Calculated properties

PBEsol+DMFT predicts that NiAuSn4 [P4/mmm] has an electronic heat capacity coefficient γ of 6.126 mJ/(mol K²).
DFT (r2SCAN) predicts that AlVO4 [P-1] has a vibrational entropy (50 K) of 3.0 J/(mol K), a vibrational entropy (100 K) of 16.8 J/(mol K), a vibrational entropy (200 K) of 54.0 J/(mol K), a vibrational entropy (298 K) of 89.4 J/(mol K), a vibrational entropy (600 K) of 172.8 J/(mol K) and a vibrational entropy (1000 K) of 243.0 J/(mol K).
DFT (r2SCAN) predicts that LaNi4P12 [Im-3] has an energy above hull of 115 meV/atom, a cohesive energy of 4.15 eV/atom, a states at Fermi level of 0.57 per eV per atom, an unenhanced Sommerfeld coefficient of 22.8 mJ/(mol K²) and a density of 4.99 g/cm³.
PBEsol+DMFT predicts that HfNi8 [I4/mmm] has an electronic heat capacity coefficient γ of 66.978 mJ/(mol K²).
PBEsol+DMFT predicts that Ru3Si2Zr [P6/mmm] has an electronic heat capacity coefficient γ of 11.766 mJ/(mol K²).
r2SCAN+rVV10 predicts that Na3SbSe3 [P2_13] has an isochoric heat capacity (50 K) of 77.0 J/(mol K), an isochoric heat capacity (100 K) of 133.0 J/(mol K), an isochoric heat capacity (200 K) of 161.7 J/(mol K), an isochoric heat capacity (298 K) of 168.7 J/(mol K), an isochoric heat capacity (600 K) of 172.9 J/(mol K) and an isochoric heat capacity (1000 K) of 174.3 J/(mol K).
r2SCAN+rVV10 gives TlHoTe2 [R-3m] a vibrational entropy (50 K) of 46.8 J/(mol K), a vibrational entropy (100 K) of 100.4 J/(mol K), a vibrational entropy (200 K) of 164.8 J/(mol K), a vibrational entropy (298 K) of 203.6 J/(mol K), a vibrational entropy (600 K) of 272.8 J/(mol K) and a vibrational entropy (1000 K) of 324.0 J/(mol K).
DFT (r2SCAN) gives In2O4Zn [Pnma] a vibrational entropy (50 K) of 12.6 J/(mol K), a vibrational entropy (100 K) of 43.4 J/(mol K), a vibrational entropy (200 K) of 104.3 J/(mol K), a vibrational entropy (298 K) of 155.4 J/(mol K), a vibrational entropy (600 K) of 262.5 J/(mol K) and a vibrational entropy (1000 K) of 348.6 J/(mol K).
DFT (r2SCAN) predicts that Hf4MnN2 [Cmcm] has an energy above hull of 62 meV/atom, a cohesive energy of 6.60 eV/atom, a states at Fermi level of 0.39 per eV per atom, an unenhanced Sommerfeld coefficient of 6.37 mJ/(mol K²), a density of 12.84 g/cm³ and a formation energy with spin-orbit coupling of -1.138 eV/atom.
DFT (r2SCAN) gives Ag15GaMg4 [P4/mmm] an energy above hull of 10 meV/atom, a cohesive energy of 2.73 eV/atom, a states at Fermi level of 0.29 per eV per atom, an unenhanced Sommerfeld coefficient of 13.4 mJ/(mol K²) and a density of 8.54 g/cm³.
PBEsol+DMFT predicts that a (100) slab of AlCoGe [P4/nmm] (7.8 Å film) has an electronic heat capacity coefficient γ of 6.735 mJ/(mol K²).
DFT (r2SCAN) gives Be22Tc [Fd-3m] an isochoric heat capacity (50 K) of 7 J/(mol K), an isochoric heat capacity (100 K) of 60 J/(mol K), an isochoric heat capacity (200 K) of 239 J/(mol K), an isochoric heat capacity (298 K) of 363 J/(mol K), an isochoric heat capacity (600 K) of 506 J/(mol K) and an isochoric heat capacity (1000 K) of 547 J/(mol K).
PBEsol+DMFT gives beta-Cr2N (-2.4% uniaxial strain along [0001]) an electronic heat capacity coefficient γ of 11.619 mJ/(mol K²).
r2SCAN+U gives CrMg6O8Zn [P4/mmm] an energy above hull of 108 meV/atom, a states at Fermi level of 0.06 per eV per atom, an unenhanced Sommerfeld coefficient of 2.2 mJ/(mol K²) and a density of 4.26 g/cm³.
DFT (r2SCAN) gives As2GeZn [P-4m2] an isochoric heat capacity (50 K) of 28.0 J/(mol K), an isochoric heat capacity (100 K) of 60.0 J/(mol K), an isochoric heat capacity (200 K) of 86.0 J/(mol K), an isochoric heat capacity (298 K) of 93.2 J/(mol K), an isochoric heat capacity (600 K) of 98.0 J/(mol K) and an isochoric heat capacity (1000 K) of 99.2 J/(mol K).
DFT (r2SCAN) gives NbFe6Ge6 [P6/mmm] an energy above hull of 11 meV/atom, a cohesive energy of 4.55 eV/atom, a states at Fermi level of 0.49 per eV per atom, an unenhanced Sommerfeld coefficient of 15.1 mJ/(mol K²) and a density of 8.11 g/cm³.